DFT results

Crystal; Space group; Case; expt.; Method; Remark; net spin moment [μ_B/atom]
TaCoNiRu; Pmmm; -; -; r2SCAN meta-GGA; -; 0.38
Ti3AlCo4; #229; -; -; DFT (PBEsol); -; 0.25
MnSe; #194; moments aligned in the same direction; -; HSE06 hybrid DFT; -; 2.47
B2 ScIr; -; -; -; revTPSS; -; 0.00
FeCoGa; #107; -; -; r2SCAN meta-GGA; -; 0.00
ZnFeSiO4·H2O; #9; -; -; r2SCAN+U; -; 0.00
AuOsBr6; #12; -; -; r2SCAN+rVV10; -; 0.00
Ag2BiCuAl4O12; #47; -; -; r2SCAN meta-GGA; -; 0.00
Cr5Fe3; Cmmm; (010) surface, 5.9 Å film; -; r2SCAN+rVV10; doubtful; 1.21
CuCrSnS4; #74; -; -; r2SCAN meta-GGA; -; 0.00
Li8NbO6; #2; -; -; r2SCAN meta-GGA; -; 0.00
LaOsAl2; #63; -; -; DFT (PBEsol); -; 0.00
NiPtAu2; R3m; -; -; r2SCAN meta-GGA; -; 0.00
NiIn; Cmcm; -; -; r2SCAN meta-GGA; -; 0.00
Cs2Ni2Mo3O12; #198; -; -; r2SCAN+U; the magnetic order is undecided; 0.00
Hf2VPd2; #139; -; -; DFT (PBEsol); -; 0.49
Hf4NbFe5; #123; FM; -; LDA (VWN); -; 0.08
BiMnO3; #15; -; saturation moment per atom 0.72 μB (monoclinic perovskite); optB88-vdW; -; 0.80
Ba3InIr2O9; #194; -; -; r2SCAN meta-GGA; -; 0.00
KNpCl6; R-3; -; -; r2SCAN+rVV10; -; 0.00
LiThSbO; #129; -; -; r2SCAN meta-GGA; -; 0.00
TiIrSi; #62; -; -; r2SCAN meta-GGA; -; 0.00
Np3Se4; #220; -; -; DFT (PBEsol); -; 1.86
BaSrAl2Ge2N6; P21; -; -; HSE06 hybrid DFT; -; 0.00
antiperovskite Sc3PbB; -; -; -; r2SCAN+rVV10; -; 0.00
Sc4FeRu; #123; -; -; r2SCAN meta-GGA; -; 0.00
CaFeAsF; P4/nmm; -; -; r2SCAN meta-GGA; -; 0.00
Ti4Ta7WRe3Al; #225; -; -; DFT (PBEsol); -; 0.00
La2NiSnO6; #123; at 4.5 GPa; -; LAK; -; 0.20
Mn2B2Ga; #65; -; -; DFT-LDA; -; 0.00
Ba2InSi; #38; -; -; r2SCAN meta-GGA; -; 0.14
2H-InSe; #194; -; -; DFT-LDA; -; 0.00